DFT results

Sr2NiCuSb2 (P-6m2), +2.4% biaxial strain in the (0001) plane, other dimensions held by hybrid DFT (HSE06) -> minimum optical phonon frequency ω<sub>min</sub> at the Γ point (imaginary modes negative) 57.47 1/cm
WC-type tantalum nitride, holes in the valence band by HSE06 + spin-orbit coupling -> peak thermoelectric power factor per relaxation time at 300 K 2.3 ×10¹⁰ W/(m K² s), peak thermoelectric power factor per relaxation time at 600 K 8.9 ×10¹⁰ W/(m K² s), peak thermoelectric power factor per relaxation time at 900 K 20 ×10¹⁰ W/(m K² s)